UNiGa5 [P4/mmm] was studied in r2SCAN, where its total magnetization equals 0.00 μB per formula unit.